BaCHF$_2$ (space group P$\bar{1}$, no. 2)
functional: r²SCAN+rVV10
unit cell volume: 431.4 Å³
number of atoms in the cell: 30

Hf$_2$InN (space group R$\bar{3}$m, no. 166)
functional: r²SCAN+SOC
unit cell volume (hexagonal axes): 200.5 Å³
number of atoms in the cell: 12

ZrAgGa (space group P$\bar{6}$2m, no. 189)
functional: N12
unit-cell volume: 163.6 Å³
number of atoms in the cell: 9

Co$_2$AsTe$_2$ (space group P6$_3$/mmc, no. 194)
functional: r²SCAN+D3(BJ)
cell volume V: 187.4 Å³
number of atoms in the cell: 10

HfZrS$_4$ (space group P$\bar{4}$m2, no. 115)
functional: PET-OMAD-S (machine-learned potential)
volume of the unit cell: 119.6 Å³
number of atoms in the cell: 6
volume per atom: 19.93 Å³

AgCu$_2$ (space group Cmcm, no. 63)
functional: r2SCAN meta-GGA
volume of the unit cell: 161.8 Å³
number of atoms in the cell: 12
volume per atom: 13.48 Å³

Tl$_2$CdGeTe$_4$ (space group I$\bar{4}$2m, no. 121)
functional: HSE06 hybrid DFT
volume of the unit cell (Z = 2): 526.7 Å³

In$_4$NSbPAs (space group Cm, no. 8)
functional: DFT-LDA
unit cell volume: 392.2 Å³
number of formula units Z: 2

Na$_2$HgSiTe$_4$ (space group I$\bar{4}$2m, no. 121)
functional: MACE-MPA-0 (machine-learned potential)
unit cell volume (Z = 2): 596.5 Å³

Ba$_2$CaBiO$_6$ (space group Fm$\bar{3}$m, no. 225)
functional: r²SCAN+rVV10
cell volume: 640.4 Å³
number of formula units Z: 4

C$_{10}$H$_9$F$_2$N$_3$O (space group P$\bar{1}$, no. 2)
functional: r²SCAN+rVV10
conventional cell volume: 471.0 Å³
number of formula units Z: 2
volume per atom: 9.420 Å³

Ge2Zn2SeTe3 (space group P4/mmm)
functional: DFT-LDA
unit cell volume (8 atoms): 182.0 Å³
volume per atom: 22.76 Å³

CdMg$_2$ZnS$_3$Se (space group Cm, no. 8)
functional: PBEsol+D3(BJ)
volume of the unit cell: 357.5 Å³
number of formula units Z: 2

rock-salt ScSe (space group Fm$\bar{3}$m, no. 225)
functional: r2SCAN meta-GGA
volume of the conventional unit cell (8 atoms): 162.8 Å³

LaIr$_3$ (space group R$\bar{3}$m, no. 166)
functional: PBE0
conventional cell volume (hexagonal axes): 660.2 Å³
number of formula units Z: 9

CaMg2N2 (space group P-3m1)
functional: r2SCAN meta-GGA
unit-cell volume (5 atoms): 65.15 Å³